{"formula": "Cl₆InKTh", "sg": "#174", "xc": "r2SCAN+rVV10", "net moment [μB/formula unit]": 0.00}
{"formula": "Cu₃Ni₂", "sg": "#71", "xc": "AM05+SOC", "net moment [μB/formula unit]": 0.35}
{"formula": "F₆HfPd", "sg": "#148", "xc": "r2SCAN+rVV10", "net moment [μB/formula unit]": 0.00}
{"formula": "LiS₂Y", "sg": "#156", "xc": "r2SCAN meta-GGA", "net moment [μB/formula unit]": 0.00}
{"formula": "MnNiS₂", "sg": "#166", "xc": "vdW-DF-cx", "net moment [μB/formula unit]": 3.03}
{"formula": "Ba6Ni3Sc2IrO18", "sg": "P3m1", "xc": "r2SCAN+U", "net moment [μB/formula unit]": 0.00}
{"formula": "Sr2FeAuP2", "sg": "P-6m2", "xc": "WC", "remark": "not the ground state", "net moment [μB/formula unit]": 2.50}
{"formula": "As₄CdMgSi₂", "sg": "#7", "xc": "r2SCAN+rVV10", "net moment [μB/formula unit]": 0.00}
{"formula": "CuGd₃O₆", "sg": "#2", "xc": "r2SCAN meta-GGA", "net moment [μB/formula unit]": 0.00}
{"formula": "Co₄Cu₃Ti", "sg": "#139", "xc": "SOGGA", "remark": "another spin order may be lower", "net moment [μB/formula unit]": 4.64}
{"formula": "Nb₃NiSe₆", "sg": "#182", "xc": "DFT (PBEsol)", "remark": "not the ground state", "net moment [μB/formula unit]": 1.08}
{"formula": "CaMo₂O₁₂P₂Si", "sg": "#15", "xc": "rev-vdW-DF2", "remark": "the magnetic order is undecided", "net moment [μB/formula unit]": 4.00}
{"formula": "Bi₂O₈Se₂", "sg": "#2", "xc": "HSE06+D3", "net moment [μB/formula unit]": 0.00}
{"formula": "Ag₂Co₅", "sg": "#139", "xc": "DFT (PBEsol)", "remark": "another spin order may be lower", "net moment [μB/formula unit]": 8.34}
{"formula": "B₂CaF₂O₃", "sg": "#157", "xc": "r2SCAN meta-GGA", "net moment [μB/formula unit]": 0.00}
{"formula": "GaHf₅N₆", "sg": "#166", "xc": "r2SCAN meta-GGA", "net moment [μB/formula unit]": 0.00}
{"formula": "Co₂N₂U", "sg": "#15", "xc": "r2SCAN meta-GGA", "remark": "the magnetic order is undecided", "net moment [μB/formula unit]": 3.29}
{"formula": "Sc2HfZr", "sg": "R3m", "xc": "r2SCAN meta-GGA", "net moment [μB/formula unit]": 0.00}
{"formula": "Na₅Sb₄Sn", "sg": "#83", "xc": "r2SCAN+rVV10", "net moment [μB/formula unit]": 0.00}
{"formula": "Pt₃Ti₂Zn", "sg": "#12", "xc": "r2SCAN meta-GGA", "remark": "other calculations of this phase find no net moment", "net moment [μB/formula unit]": 0.84}
{"formula": "Ag₂AsCuSe₄", "sg": "#121", "xc": "HSE06 hybrid DFT", "net moment [μB/formula unit]": 0.00}
{"formula": "B1 niobium carbide", "xc": "DFT (PBEsol)", "net moment [μB/formula unit]": 0.00}
{"formula": "AgAlTe₄Zn₂", "sg": "#82", "xc": "r2SCAN+rVV10", "net moment [μB/formula unit]": 0.00}
{"formula": "Ir₂O₇Sr₃", "sg": "#13", "xc": "r2SCAN meta-GGA", "net moment [μB/formula unit]": 0.00}
{"formula": "C₄CrSc₂Ti", "sg": "#71", "xc": "DFT (PBE)", "net moment [μB/formula unit]": 0.00}
{"formula": "AlMn₂Si₂", "sg": "#12", "xc": "r2SCAN meta-GGA", "net moment [μB/formula unit]": 3.98}
{"formula": "K₃O₆RbSe₂", "sg": "#147", "xc": "r2SCAN+rVV10", "net moment [μB/formula unit]": 0.00}
{"formula": "B₈F₂Nb₅", "sg": "#71", "xc": "r2SCAN meta-GGA", "net moment [μB/formula unit]": 0.00}
{"formula": "CaCoNiSn₂", "sg": "#119", "xc": "DFT-LDA", "remark": "another spin order may be lower", "net moment [μB/formula unit]": 0.59}
{"formula": "MnMgSe2", "sg": "R3m", "xc": "DFT (PBEsol)", "remark": "not the ground state", "net moment [μB/formula unit]": 5.0}
{"formula": "BaO₆PbRuSr", "sg": "#82", "xc": "DFT (PBE)", "remark": "another spin order may be lower", "net moment [μB/formula unit]": 2.39}
{"formula": "CuSiO3", "sg": "Pmc21", "xc": "r2SCAN+U", "net moment [μB/formula unit]": 0.00}